Crystal	Space group	Functional	Remark	Total spin moment [μB per formula unit]
Al$_{2}$Be$_{2}$Mg$_{2}$Te$_{7}$	C2	r2SCAN meta-GGA	-	0.00
Al$_{5}$Ir$_{6}$Zn	Cmmm	r2SCAN meta-GGA	-	0.00
BGaN$_{2}$	P2$_{1}$	r2SCAN meta-GGA	-	0.00
InMg$_{2}$Pd$_{3}$	R$\bar{3}$m	r2SCAN meta-GGA	-	0.00
CoNaO$_{4}$Ta	Pbcn	r2SCAN+U	-	0.00
Co3NiCu2	Amm2	DFT (PBEsol)	another spin order may be lower	5.57
monoclinic Cr3Se4	C2/m	DFT (PBE)	-	9.97
Ca$_{3}$SeTe$_{2}$	P6$_{3}$/mmc	r2SCAN+rVV10	-	0.00
Ba$_{2}$I$_{2}$O	Ibam	r2SCAN+rVV10	-	0.00
yttrium hexaboride (YB$_{6}$)	Pm$\bar{3}$m	r2SCAN+rVV10	-	0.00
simple cubic barium bismuthate	-	r2SCAN meta-GGA	-	0.00
Mo2Pd3	I4/mmm	r2SCAN meta-GGA	-	0.00
Al$_{2}$MoZn	I$\bar{4}$m2	r2SCAN meta-GGA	-	0.00
Li2PbBi	Fm-3m	r2SCAN meta-GGA	-	0.00
Mg4P2Te	R-3m	HSE06 hybrid DFT	-	0.00
CoS	F-43m	r2SCAN meta-GGA	-	0.00
alpha-AgGaO2	R-3m	r2SCAN meta-GGA	-	0.00
Al$_{3}$MgSr$_{2}$	Cm	r2SCAN meta-GGA	-	0.00
iron vanadate (FeVO$_{4}$)	F222	HSE06 hybrid DFT	-	0.00
AuCuF$_{5}$	P$\bar{1}$	r2SCAN+U	-	0.00
L12 Rh$_{3}$Ti	-	r2SCAN meta-GGA	-	0.00
S$_{10}$SrY$_{11}$Zn$_{2}$	P2$_{1}$/m	r2SCAN meta-GGA	-	0.00
HfN$_{2}$OTh	Pnma	r2SCAN meta-GGA	-	0.00
SrFe2O6	P-31m	DFT-LDA	not the ground state	5.70